Crystal  Space group  System  Functional  Remark  Result
1T-VSe2  P-3m1  -  r2SCAN+rVV10  -  energy above the lowest-energy combination of other phases 10 meV atom⁻¹; N(E_F) 0.39 per eV per atom
Cd₂Al  Cmmm, No. 65  -  GGA-PBEsol  -  lowest optical-branch frequency at the BZ center (negative for an imaginary mode) 53.64 cm-1
BaSr4Ca8  C2/m  -  r²SCAN  -  bulk modulus B 14 GPa
LiSrNp2O8  C2/m  -  r²SCAN  -  minimum Np–O interatomic distance 1.87 Å; minimum Li–O interatomic distance 2.25 Å; minimum Sr–O interatomic distance 2.44 Å
VNiPd6  P4/mmm  -  r²SCAN  -  ρ × λ (worst axis) 19.2 ×10⁻¹⁶ Ω m²
Ba(OH)Br·2H₂O  P4/nmm, No. 129  -  r2SCAN+rVV10  -  heat of formation -1.6 eV atom⁻¹
MnFe3Al4  P4/mmm  -  r²SCAN  -  volume magnetization μ_0M 0.058 T; spin polarization of the density of states at the Fermi level -14 %
Pd2Pt3Cu3  C2/m  -  r²SCAN  -  stiffness coefficient c44 89.9 GPa; stiffness coefficient c55 90.6 GPa; stiffness coefficient c66 32.8 GPa; stiffness coefficient c15 -1.9 GPa; stiffness coefficient c25 -12.9 GPa; stiffness coefficient c35 11.5 GPa
Cu₂NiWO₅  P1̄, No. 2  -  r2SCAN+U  -  V/N 12 Å³ per atom
Mg₄CuGa  I422, No. 97  -  PET-OMat-S (machine-learned potential)  -  Hill shear modulus 19.27 GPa; Young's modulus (Voigt–Reuss–Hill average) 51.56 GPa; single-crystal elastic constant C11 67.35 GPa; single-crystal elastic constant C12 48.57 GPa; single-crystal elastic constant C13 40.69 GPa; single-crystal elastic constant C33 83.12 GPa
KSnCl2F  P21/m  -  r2SCAN+rVV10 shifted to the HSE06 gap  -  refractive index at 35° from [001] at a wavelength of 589 nm 1.86; n(589 nm) at 18° from the a axis 2.00; index of refraction for b-polarized light (589 nm) 2.11
Rb₂UO₂S₂  C2/m, No. 12  -  r2SCAN+rVV10  -  energy separation ΔE to the next valence band 0.06 eV
TiSi₃O₈  P4̄, No. 81  -  SevenNet-l3i5+D3(BJ) (machine-learned potential)  -  V/N 17 Å³ per atom
Ba₂NiCuP₂  P6̄m2, No. 187  -  r²SCAN  -  imaginary part of the interband dielectric function at 3 eV 5.1; imaginary part of the interband dielectric function at 5 eV 6.5
La5CuPb3  P63/mcm  -  r²SCAN  -  bulk modulus B 49 GPa
C₅H₃ClN₂O₂  P1, No. 1  -  r2SCAN+D3(BJ)  -  lowest optical-branch frequency at the BZ center (negative for an imaginary mode) 58.96 cm-1
LuMnGe₂  Cmmm, No. 65  -  r²SCAN  -  magnetic moment 0.0 μB per atom
CaNi₃Sn₂  P6₃/mmc, No. 194  -  r²SCAN  -  volume-normalised absorption cross-section of a small spherical particle in water over 400–700 nm 25 μm²/μm³; volume-normalised absorption cross-section of a small spherical particle in water over 700–1350 nm 6.8 μm²/μm³
Ba₂OsO₃N  Cmcm, No. 63  -  r2SCAN, at 300 K with vibrations  -  r2SCAN volume at 300 K including vibrational effects 15.43 Å³ per atom
monoclinic hafnium oxide  P2₁/c, No. 14  (N_O–S_O) defect complex  r²SCAN  a level of N_O–S_O may be missing  complex binding energy for N_O′ + S_O•• -> (N_O-S_O)• (isolated defects minus complex) 1.89 eV; complex binding energy for N_O′ + S_O× -> (N_O-S_O)′ (isolated defects minus complex) 0.12 eV
Nb₃B₄(001)/trigonal La₂O₃(0001)  -  -  r2SCAN+rVV10  -  shortest interatomic distance across the interface 2.10 Å; interface dipole potential 1.36 eV
AgZn2AlTe4  I-42m  (110) surface  r2SCAN+rVV10  -  surface semilocal EA 3.78 eV; surface ionization potential (semilocal DFT) 5.39 eV
Li7NbO6  R3  Ti on Nb's site  r2SCAN with HSE06 band edges  The perfect crystal gains by a distortion that a defect or a carrier set off in another calculation, so it is probably unstable at 0 K, and these numbers are for the undistorted form  number of unpaired electrons in the +1 charge state 2; number of unpaired electrons in the 0 charge state 1; number of unpaired electrons in the -1 charge state 0.00
LaSi₂/SiGe(001) interface  -  -  r2SCAN with HSE06 band edges  -  E_c − E_F at the interface 0.955 eV; E_F − E_v at the interface 0.0796 eV
SrCu₃Al₅  Cmcm, No. 63  -  r²SCAN  -  ε_1 at 633 nm -1.1; dielectric loss factor ε″ at 633 nm wavelength 23
DyPS₄  I4₁/acd, No. 142  Mg_Dy, on the 8a site, fractional coordinates 0, 0.25, 0.38  r2SCAN with HSE06 band edges  -  emission linewidth at 300 K for electron capture by the 0 charge state 0.42 eV
Rb₂KVI₆  R3̄, No. 148  -  r2SCAN + SOC  -  orbital moment of V for c-axis magnetisation 0.050 μ_B; orbital moment of V for a-axis magnetisation -0.025 μ_B
oxygen occupying the nitrogen site at the boundary between the Al₀.₂₅Ga₀.₇₅N layer and the underlying GaN(0001)  -  2.85×10¹⁴ atoms/cm²  HSE  -  site energy when replacing nitrogen in the interior of GaN, with the main interface site taken as zero -0.02 eV; E(N site, 4th atomic layer of GaN) − E(main interface site) 0.00 eV; relative energy (N site in the 2nd atomic layer of GaN vs. main interface site) 0.01 eV; site energy when replacing nitrogen in the interior of Al₀.₂₅Ga₀.₇₅N, with the main interface site taken as zero -0.01 eV
La₆YRh₄  P1, No. 1  -  r²SCAN  -  n(Rh 4d) per atom summed over filled states 8.3; occupied Rh 4d band center relative to the Fermi level -2.61 eV
Li₂PbGeS₄(001) surface  I4̄2m, No. 121  -  r²SCAN  -  surface energy 0.5 J/m²
MgAl₂O₄(110)/ZnAl₂O₄(110)  -  -  r2SCAN+rVV10  -  work of interfacial separation 4.82 J/m²; shortest interatomic distance across the interface 1.91 Å; interface dipole potential -1.06 eV
Ba₃Ca₂Si₂N₆  C2/c, No. 15  -  r²SCAN  -  stiffness coefficient c46 -5.3 GPa